r2SCAN+rVV10 predicts that KLi2(OH)3 in P2_1/m has an electron mass (at 25° from the normal to the bc plane) of 0.53 m_e, an electron mass (at 25° from c) of 0.55 m_e and an electron mass (along b) of 0.57 m_e.
r2SCAN with spin–orbit coupling gives holes in Sr2ZnGe2O7 melilite (remark: The holes are so heavy that they may hop rather than move in bands, which the calculation assumes) a Seebeck coefficient at 900 K (doping 1e+18 per cm³) of 881 μV/K, a Seebeck coefficient at 900 K (doping 1e+19 per cm³) of 683 μV/K, a Seebeck coefficient at 900 K (doping 1e+20 per cm³) of 484 μV/K and a Seebeck coefficient at 900 K (doping 1e+21 per cm³) of 287 μV/K.
r2SCAN+rVV10 shifted to the HSE06 gap gives InSiTe3 in C2/m a refractive index at long wavelengths of 3.23, an electronic permittivity of 10.4, a refractive index at 589 nm of 3.83, a birefringence at long wavelengths of 0.399, a birefringence at 589 nm of 0.701 and an onset of direct absorption at 1 per μm of 1.46 eV.
r2SCAN+rVV10 gives Sr5Au2Bi5 in C2/m a formation energy of -0.89 eV/atom.
DFT-PBEsol predicts that ordered Mg0.4Cd0.6Te in I-4m2 (remark: doubtful: two programs disagree under PBEsol) has a mean linear thermal expansion coefficient at 300 K of 3.474 10⁻⁶/K.
r2SCAN+rVV10 gives Fm-3m PtIn2(111) covered by P6/mmm CoSn(0001) a work of separation of 2.18 J/m², a shortest distance across of 2.58 Å and a contact potential of 0.462 eV.
r2SCAN with spin–orbit coupling predicts that holes in LaMg2NbN4 in Pmn2_1 has a Seebeck coefficient at 300 K (doping 1e+18 per cm³) of 644 μV/K, a Seebeck coefficient at 300 K (doping 1e+19 per cm³) of 446 μV/K, a Seebeck coefficient at 300 K (doping 1e+20 per cm³) of 253 μV/K and a Seebeck coefficient at 300 K (doping 1e+21 per cm³) of 95 μV/K.
DFT-r2SCAN gives sinoite (Si2ON2) a highest polar longitudinal frequency of 1228 cm-1.
DFT-r2SCAN predicts that TiV5 in P-1 has a resistivity times mean free path along worst axis of 10.7 ×10⁻¹⁶ Ω m².
DFT-PBEsol gives ZnF2 in I4/mmm (lattice fixed to that of FeF2) a mean distance to the nearest neighbour of 2.175 Å and a mean distance from the Zn site to its 8 nearest neighbours of 2.175 Å.
DFT-HSE06 predicts that the (101) surface of USb2O6 in C2/m (ending in O (out of SbO2) over O, SbO (out of SbO2) and U, from the bulk band edges) has a surface electron affinity of 3.90 eV.
r2SCAN with spin–orbit coupling predicts that holes in BaRh2B2 in I4/mmm (remark: The undoped crystal's own electrons and holes change the coefficient by 10 μV/K or more up to 10²¹ per cm³ at 300 K, up to 10²¹ at 600 K and up to 10²¹ at 900 K, and the second set's often at heavier doping and lower temperature too. Those values hang on the overlap, and on giving electrons and holes the same relaxation time. r2SCAN can close a real gap) has a highest power factor over relaxation time (300 K) of 4.0 ×10¹⁰ W/(m K² s), a highest power factor over relaxation time (600 K) of 8.3 ×10¹⁰ W/(m K² s) and a highest power factor over relaxation time (900 K) of 11 ×10¹⁰ W/(m K² s).
DFT-r2SCAN gives LaBN2 in R-3c an electron density of states mass of 1.5 m_e, an effective density of conduction states at 300 K of 4.8e+19 per cm³, a distance to the next conduction band of 0.00 eV, a hole mass of 1.3 m_e, a hole density of states mass of 2.8 m_e and an effective density of valence states at 300 K of 1.2e+20 per cm³.
r2SCAN shifted to the HSE06 gap gives K2La2Ti3O10 in I4/mmm an onset of direct absorption at 1 per μm of 4.19 eV, a calculated onset above band gap of 0.61 eV, an onset of direct absorption at 10 per μm of 4.76 eV, a direct absorption at 589 nm of 0.00 per μm and an efficiency of an ideal solar cell 0.5 μm thick by direct absorption of 0.1 %.
r2SCAN+rVV10 gives Sb6O13 in Imm2 a magnetic moment of 0.00 μB/atom.
DFT-r2SCAN gives MgCaO2 in R3m (at 4 gigapascals) a static dielectric constant of 6.4.